Calculated properties

Compound	Symmetry	Functional	Volume [Å³/atom]
In2Al3AsBi4	#160	PBEsol	32.3